Simulation summary

Q: What does r2SCAN+U+rVV10 give for VPbCaCl₆ [P3̄1c]?
A: The energy separation to the next valence band of the same spin is 0.00 eV.

Task: estimate the r2SCAN+rVV10 result for Ce (111) on an AlN (112̄0) (wurtzite structure) substrate (remark: this method failed its lab check).
Answer: work of separation (WoS) 2.44 J/m², effective work of adhesion min(W_sep, 2γ_metal) 2.44 J/m² and equilibrium contact angle 46 °